Simulation summary

Formula & Space group & Theory & Cohesive energy by diffusion Monte Carlo [eV per atom] \\
\hline
MgAs$_2$O$_6$ & P$\bar{3}$1m, no. 162 & diffusion Monte Carlo on cohesion (with LDA's fixed nodes) & 4.52 \\
Sr2Mg2P3 & C2/m & diffusion Monte Carlo on cohesion (with LDA's fixed nodes) & 3.53 \\